Computed values

AsSBr in P21/c, no. 14 by r2SCAN+rVV10 -> energy above hull 0.0 meV/atom, cohesive energy 2.86 eV/atom, density 3.98 g/cm³
Na4BaP2 in R-3m by PBEsol -> volume 25 Å³/atom
Cu2Mg2(PO4)2(OH)2·5H2O in C2/c, no. 15 by r2SCAN+U+rVV10 -> field gradient Vzz (Cu) -16.2 ×10²¹ V/m², field gradient's asymmetry (Cu) 0.23, quadrupole coupling size (Cu) 86.4 MHz, highest NQR line (Cu) 43.6 MHz, field gradient Vzz (Mg) 0.33 ×10²¹ V/m², field gradient's asymmetry (Mg) 0.42
SrMgSi in Pnma, no. 62 by r2SCAN -> electron mass (along b) 0.13 m_e, electron mass (along c) 0.90 m_e, electron mass (along a) 1.0 m_e
spinel Ni2GeO4, at p = 5 GPa by r2SCAN -> onset of strong absorption (10 per μm) 2.835 eV, reflectance at 589 nm 15.47 %, refractive index at 589 nm 2.297, extinction coefficient at 589 nm 0.000, refractive index at 193 nm 1.931, extinction coefficient at 193 nm 0.709
BiMgO3 in P21/c, no. 14 by r2SCAN+SOC -> undoped carriers of each sign (900 K) 3e+16 per cm³
La3AgAl3Ge2 in P-62m, no. 189 by r2SCAN -> mean Bader basin volume (La) 23.1 Å³, mean Bader basin volume (Ag) 26.0 Å³, mean Bader basin volume (Al) 18.9 Å³, mean Bader basin volume (Ge) 29.0 Å³
In3GaAs2P2 in Pmm2, no. 25 by HSE06 -> computed band gap 1.0 eV
RhZn3Ga in P213, no. 198 by r2SCAN -> elastic constant (C11) 187 GPa, elastic constant (C12) 102 GPa, elastic constant (C44) 53.0 GPa
Li4Ni3Sn3Nb2O16 in Cm, no. 8 by r2SCAN+U -> energy above hull 40 meV/atom, density 5.38 g/cm³, formation energy with spin-orbit coupling -2.141 eV/atom
ErCuSb2 in P4/nmm, no. 129 by r2SCAN -> resistivity rise at 300 K 0.35 % per K, resistivity at 77 K 4.0 μΩ cm, resistivity of 8nm wire along best of three axes at 300 K 35 μΩ cm, current weighted mean free path at 300 K 9.7 nm, Drude lifetime at 300 K 9.1 fs, electronic thermal conductivity by Wiedemann Franz at 300 K 37 W/(m K)
LaV(PO4)2 in C2/m, no. 12 by r2SCAN+U -> electrons per atom (filled shells, La 5d) 1.0, band centre from the valence band top (filled shells, La 5d) -4.26 eV, electrons per atom (filled shells, La 4f) 0.2, band centre from the valence band top (filled shells, La 4f) -3.10 eV, electrons per atom (filled shells, V 3d) 3.0, band centre from the valence band top (filled shells, V 3d) -2.32 eV
MgHg3Se4 in P-43m, no. 215, Se interstitial (Se_i) by r2SCAN+rVV10 with HSE06 band edges (remark: further charges may be stable) -> transition level above valence band (+4/+2) 0.09 eV, transition level below conduction band (+4/+2) 0.68 eV, transition level above valence band (+2/+1) 0.27 eV, transition level below conduction band (+2/+1) 0.49 eV, transition level above valence band (+1/0) 0.30 eV, transition level below conduction band (+1/0) 0.46 eV
AgZn2GaSe4 in I-42m, no. 121 by r2SCAN (remark: signs depend on the cell's orientation) -> ions' part of the Pockels coefficient (r41) 0.53 pm/V, ions' part of the Pockels coefficient (r63) 0.33 pm/V
GaAlB2N4 in Amm2, -1.6% biaxial strain in the (001) plane by PBEsol (remark: without LO-TO splitting) -> top optical phonon 962 cm-1
Fm-3m Au(111) on P21 Te2O5(001) by r2SCAN+rVV10 (remark: this method failed a lab check: work of separation) -> work of separation 0.521 J/m²
NaLiTl2F8 in P2/m, no. 10 by r2SCAN -> mean Bader basin volume (Na) 7.7 Å³, mean Bader basin volume (Li) 3.5 Å³, mean Bader basin volume (Tl) 14.2 Å³, mean Bader basin volume (F) 13.8 Å³
TaTiRh2 in P4/mmm, no. 123 by PBEsol+DMFT -> largest lasting moment of a d shell in the paramagnet 0.226 μB, largest instantaneous moment of a d shell 1.581 μB, mass enhancement of the quasiparticles 1.149
MnP4O12 in Pbcn, no. 60 by r2SCAN+U -> volume 13 Å³/atom
Si2SSe3 in C2/m, no. 12, ordering with C2/m symmetry, 50% of pairs unlike by HSE06+D3 -> computed band gap 3.2 eV
TlPbI2Br in Cmcm by r2SCAN shifted to the HSE06 gap+SOC -> computed onset above band gap 0.18 eV, onset of direct absorption at 10 per μm 2.78 eV, direct absorption at 589 nm 0.00 per μm, efficiency of an ideal solar cell 0.5 μm thick by direct absorption 15.9 %
TiGeO4 in I-4m2, no. 119, (110) in-plane biaxial strain of -3.6% by r2SCAN -> energy relative to the unstrained cell 25.52 meV/atom, mean in-plane stress, positive in tension -10.57 GPa
Sr2Mg3Cd in R-3m, no. 166 by r2SCAN -> field gradient Vzz (Sr) -0.97 ×10²¹ V/m², field gradient's asymmetry (Sr) 0.00, quadrupole coupling size (Sr) 7.13 MHz, highest NQR line (Sr) 1.19 MHz, field gradient Vzz (Mg) -0.16 ×10²¹ V/m², field gradient's asymmetry (Mg) 0.88
Cd3SeTe2 in C222, no. 21 by B3LYP -> computed widest gap near the Fermi level 1.450 eV, computed gap between filled and empty levels 1.450 eV
Mg2Rh2P in P4/mbm, no. 127 by r2SCAN -> volume 16 Å³/atom
Mg3ZnO4 in Pm-3m, -1% biaxial strain in the (001) plane by PBEsol+U -> computed band gap 2.6 eV
La3InO6 in Cmc21, no. 36, T = 300 K by r2SCAN -> frequency below which heat is carried (50%) 47 cm-1, frequency below which heat is carried (90%) 127 cm-1
Tl2MnSnF6 in R-3, no. 148 by r2SCAN+SOC -> magnetic anisotropy constant 0.024 MJ/m³, magnetic anisotropy energy 0.026 meV per magnetic atom
Rb3AcPu2Te6 in C2/m, no. 12 by r2SCAN+rVV10 -> field gradient Vzz (Ac) 8.03 ×10²¹ V/m², field gradient's asymmetry (Ac) 0.04
Rb2Sn(IO3)6 in R-3 by r2SCAN -> shear modulus 21.6 GPa, Young's modulus 51.2 GPa, Poisson ratio 0.19, density 5.02 g/cm³, hydrostatic bulk modulus 27.0 GPa, universal anisotropy index 0.27
HfGeS3 in R3c, no. 161 by r2SCAN+rVV10 -> density 5.31 g/cm³, energy above competing phases 132 meV/atom, cohesive energy 5.07 eV/atom
RbSO2F in P21/m, no. 11 by HSE06 -> computed band gap 5.8 eV